{"formula": "RbSr2AsI2", "sg": "Pmmn", "xc": "r2SCAN meta-GGA", "unit cell volume [Å³]": 478.6, "number of atoms in the cell": 12}
{"formula": "Hf2Zr2CN2", "sg": "R3m, no. 160", "xc": "SevenNet-l3i5 (machine-learned potential)", "cell volume V (hexagonal axes) [Å³]": 296.0, "number of formula units Z": 3}
{"formula": "Cu4OI2", "sg": "C2", "xc": "r2SCAN+rVV10", "unit cell volume (Z = 22) [Å³]": 3202, "volume per atom [Å³]": 20.79}
{"formula": "MgBr2", "sg": "P6_3/mmc, no. 194", "xc": "DFT (PBEsol)", "cell volume (Z = 2) [Å³]": 186.3}
{"formula": "Ge5Sn3C6", "sg": "Cm", "xc": "PET-MAD-S 1.6 (machine-learned potential)", "cell volume [Å³]": 451.2, "number of formula units Z": 2, "volume per atom [Å³]": 16.11}
{"formula": "Ca6HfS8", "sg": "Fm-3m, no. 225", "xc": "PET-OMAD-S (machine-learned potential)", "unit cell volume (Z = 4) [Å³]": 1396}
{"formula": "Ba3HfZr2As6", "sg": "C2/m", "xc": "SevenNet-0 (machine-learned potential)", "cell volume [Å³]": 660.6, "number of formula units Z": 2}
{"formula": "Ag2InSbSe4", "sg": "Cmme", "xc": "DFT (PBEsol)", "unit cell volume (32 atoms) [Å³]": 712.5, "volume per atom [Å³]": 22.26}
{"formula": "ScBiO3", "sg": "P6_3/mmc, no. 194", "xc": "PET-OMat-S+D3(BJ) (machine-learned potential)", "volume of the unit cell [Å³]": 154.0, "number of formula units Z": 2}
{"formula": "HgMoAsPSe2", "sg": "P3m1, no. 156", "xc": "r2SCAN+rVV10", "cell volume [Å³]": 134.4, "number of formula units Z": 1}
{"formula": "YBiO4", "sg": "P2/c, no. 13", "xc": "DFT-LDA", "remark": "doubtful", "conventional cell volume (12 atoms) [Å³]": 152.2}
{"formula": "Mg3GaAs", "sg": "Pm-3m, no. 221", "xc": "DFT (PBE)", "cell volume (5 atoms) [Å³]": 128.7}